Computed values

- Ca6O8Ta (Fm-3m, cubic): hybrid DFT (HSE06) size of the largest magnetic moment inside any tantalum atomic sphere 0.34 Bohr magnetons
- LuO3V perovskite: hybrid DFT (HSE06) calculated band gap 2.47 eV
- Na2ZrGeS5 (Cmc21): DFT (r2SCAN) mean atoms-in-molecules (AIM) basin volume for Na 9.9 Å³, mean atoms-in-molecules (AIM) basin volume for Zr 12.9 Å³, mean atoms-in-molecules (AIM) basin volume for Ge 13.2 Å³, mean atoms-in-molecules (AIM) basin volume for S 31.6 Å³
- CdMg4O6Zn (C2/m, monoclinic): DFT (r2SCAN) CBM effective mass 0.31 m_0
- Ag3Pt (Pm-3m, cubic), 4 GPa: vdW-DF2 lowest Γ-point phonon frequency excluding acoustic modes (imaginary reported as negative) 95.37 cm^-1
- GeInS3 (P-31m, trigonal): r²SCAN+rVV10 magnitude of e²qQ/h at the Ge site 35.9 MHz, highest-frequency Ge NQR line 5.99 MHz, electric field gradient (EFG) Vzz at sulfur nuclei 10.8 ×10²¹ V/m², asymmetry parameter of the electric field gradient at S 0.03, magnitude of e²qQ/h at the S site 18.1 MHz, highest-frequency S NQR line 9.06 MHz
- CNb2Zn (P6_3/mmc, hexagonal): DFT (r2SCAN) Re εr at 633 nm wavelength 1.4, ε2 at 633 nm 24
- Ca3MgSe4 (P4/mmm, tetragonal), conduction electrons: HSE06 + spin-orbit coupling peak τ-scaled power factor σS²/τ at room temperature under the constraint abs(S) ≥ 100 μV K⁻¹ 5.0 ×10¹⁰ W/(m K² s), peak τ-scaled power factor σS²/τ at 600 K under the constraint abs(S) ≥ 100 μV K⁻¹ 19 ×10¹⁰ W/(m K² s), peak τ-scaled power factor σS²/τ at 900 K under the constraint abs(S) ≥ 100 μV K⁻¹ 44 ×10¹⁰ W/(m K² s)
- HfTi2Rh (P4/mmm): DFT (r2SCAN) volume-normalized absorption cross section of a small nanosphere in water (400–700 nm) 14 μm²/μm³, volume-normalized absorption cross section of a small nanosphere in water (700–1350 nm) 4.3 μm²/μm³
- Ir2LaSb2 (P4/nmm, tetragonal): DFT (r2SCAN) K0 141 GPa
- Lu2O4S3Sc2 (Amm2, orthorhombic): MACE-MPA-0+D3(BJ) (machine-learned potential) E_form -3.03 eV/atom
- LaMoO6Ra2 (Fm-3m, cubic), biaxially strained by -0.5% in the (001) plane: DFT (PBEsol) lowest Γ-point phonon frequency excluding acoustic modes (imaginary reported as negative) -56.86 cm^-1
- As2Ba2Ca2O (I4/mmm, tetragonal), at T = 600 K: r²SCAN+rVV10 upper cut-off frequency enclosing 50% of the integrated spectral thermal conductivity κ(ω) 43 cm^-1, upper cut-off frequency enclosing 90% of the integrated spectral thermal conductivity κ(ω) 224 cm^-1
- CdMn2(P2O7)2 (P-1): r²SCAN+U electric field gradient (EFG) Vzz at cadmium nuclei 9.78 ×10²¹ V/m², asymmetry parameter of the electric field gradient at Cd 0.55
- Br4Cl2Fe4O10PbSr6 (P-4m2, tetragonal): r²SCANh E_form -2.34 eV/atom
- tetragonal Sr2ZnN2(001) on top of cubic Ge(100): r²SCAN+rVV10 with HSE06 band edges band offset VBM(Sr2ZnN2) − VBM(Ge) -1.78 eV, band offset CBM(Sr2ZnN2) − CBM(Ge) -0.827 eV